DFT results

Crystal & Space group & Functional & Result \\
\hline
Sn$_3$Sb$_4$ & P6$_3$/m & LDA & conventional cell volume 517.1 Å³; number of atoms in the cell 14; volume per atom 36.93 Å³ \\
cubic Ag$_2$O & Pn$\bar{3}$m & PBEsol & unit cell volume (6 atoms) 104.0 Å³ \\